{"formula": "CdGeH₃F₃", "sg": "Pmmm", "xc": "SevenNet-l3i5 (machine-learned potential)", "unit cell volume (8 atoms) [Å³]": 128.7, "volume per atom [Å³]": 16.09}
{"formula": "GeSiO₄", "sg": "Cmmm", "xc": "DFT (LDA)", "unit cell volume (12 atoms) [Å³]": 101.3}
{"formula": "Ba₃HfTa₂S₉", "sg": "P6₃/mmc", "xc": "DFT (r2SCAN)", "unit cell volume [Å³]": 722.1, "number of atoms in the cell": 30, "volume per atom [Å³]": 24.07}
{"formula": "Zr₃P₂S₃", "sg": "P-62m", "xc": "DFT-PBEsol", "unit cell volume [Å³]": 153.0, "number of formula units Z": 1, "volume per atom [Å³]": 19.13}